Simulation summary

* Ag$_{5}$Au$_{4}$ (space group I4/mmm, no. 139): r2SCAN meta-GGA distance to the convex hull 9 meV per atom, cohesive energy 3.18 eV per atom, electronic density of states at the Fermi level N(E$_{F}$) 0.26 per eV per atom, γ$_{band}$ 5.58 mJ/(mol K²), volumetric mass density 14.1 g cm⁻³, ΔE$_{f}$ with SOC -0.063 eV per atom
* Sc2CO (space group C2/c): r2SCAN meta-GGA distance to the convex hull 11 meV per atom, cohesive energy 6.76 eV per atom, electronic density of states at the Fermi level N(E$_{F}$) 0.03 per eV per atom, γ$_{band}$ 0.24 mJ/(mol K²), volumetric mass density 4.10 g cm⁻³
* B8 aluminum phosphide (AlP): r2SCAN meta-GGA lattice vibrational entropy at 50 K 1.6 J/(mol K), lattice vibrational entropy at 100 K 9.4 J/(mol K), lattice vibrational entropy at 200 K 29.6 J/(mol K), lattice vibrational entropy at 298 K 45.8 J/(mol K), lattice vibrational entropy at 600 K 78.2 J/(mol K), lattice vibrational entropy at 1000 K 103.2 J/(mol K) [expt.: AlP (F-43m): standard entropy 11.3 cal/(mol K) (298 K)]
* Y$_{6}$RuPd$_{5}$ (space group Cmmm, no. 65): r2SCAN meta-GGA distance to the convex hull 32 meV per atom, cohesive energy 5.10 eV per atom, electronic density of states at the Fermi level N(E$_{F}$) 0.54 per eV per atom, γ$_{band}$ 15.4 mJ/(mol K²), volumetric mass density 7.66 g cm⁻³